Computed values

Within r²SCAN, RhInGa3 (P1) is found to have a D(EF) of 0.30 per eV per atom. a (101̄)-oriented monoclinic Ag2 Ba1 S2 Se2 Sn1 surface (C2, No. 5) (SeS termination above Ag, from the bulk band edges) was studied in r²SCAN+rVV10, where its surface ionisation energy equals 4.74 eV.